Computed values

crystal, space group, theory, maximum electronic contribution to the Pockels coefficient [pm/V]
KIO3, R3, r2SCAN meta-GGA, 4.50